Calculated properties

Co5Zn3 [Cmmm] was studied in r²SCAN, where its average QTAIM atomic volume of Co equals 11.8 Å3 and its average QTAIM atomic volume of Zn equals 11.7 Å3. Within r²SCAN, RhIn6Ge2 [P-62m] is found to have an average QTAIM atomic volume of Rh of 21.0 Å3, an average QTAIM atomic volume of In of 21.5 Å3 and an average QTAIM atomic volume of Ge of 24.2 Å3. γ2-CoZn13 was studied in r²SCAN, where its average QTAIM atomic volume of Co equals 12.4 Å3 and its average QTAIM atomic volume of Zn equals 13.9 Å3. Within r²SCAN, AgZn2MnS4 [I-42m] is found to have an average QTAIM atomic volume of Ag of 21.0 Å3, an average QTAIM atomic volume of Zn of 13.1 Å3, an average QTAIM atomic volume of Mn of 13.1 Å3 and an average QTAIM atomic volume of S of 26.1 Å3. Within r²SCAN, CuAl2Se3S [P1] is found to have an average QTAIM atomic volume of Cu of 14.5 Å3, an average QTAIM atomic volume of Al of 6.0 Å3, an average QTAIM atomic volume of Se of 34.3 Å3 and an average QTAIM atomic volume of S of 31.2 Å3. Within r2SCAN+rVV10, BaSnS3 [Cmcm] is found to have an average QTAIM atomic volume of Ba of 24.6 Å3, an average QTAIM atomic volume of Sn of 15.2 Å3 and an average QTAIM atomic volume of S of 27.4 Å3. C6H14Cl6N2Pt [R-3m] was studied in r2SCAN+rVV10, where its average QTAIM atomic volume of N equals 8.2 Å3, its average QTAIM atomic volume of H equals 5.0 Å3, its average QTAIM atomic volume of Pt equals 14.2 Å3, its average QTAIM atomic volume of C equals 7.9 Å3 and its average QTAIM atomic volume of Cl equals 27.9 Å3. Within r2SCAN+rVV10, Mg2Bi [P4/nmm] is found to have an average QTAIM atomic volume of Mg of 9.7 Å3 and an average QTAIM atomic volume of Bi of 56.8 Å3.